DFT results

r2SCAN+U run on MnGe2O6 [#136], at 600 K finished: 50% thermal conductivity accumulation frequency at 100 nm grain size = 153 cm⁻¹, 90% thermal conductivity accumulation frequency at 100 nm grain size = 332 cm⁻¹
DFT-r2SCAN run on strontium tetrafluoroberyllate [#14], at 300 K finished: 50% thermal conductivity accumulation frequency at 100 nm grain size = 55 cm⁻¹, 90% thermal conductivity accumulation frequency at 100 nm grain size = 253 cm⁻¹
DFT-r2SCAN run on NaDyS2 (sodium dysprosium sulfide) [#166], at 600 K finished: 50% thermal conductivity accumulation frequency at 100 nm grain size = 74 cm⁻¹, 90% thermal conductivity accumulation frequency at 100 nm grain size = 143 cm⁻¹
DFT-r2SCAN run on RuSbO4 [#14], at 300 K finished: 50% thermal conductivity accumulation frequency at 100 nm grain size = 125 cm⁻¹, 90% thermal conductivity accumulation frequency at 100 nm grain size = 272 cm⁻¹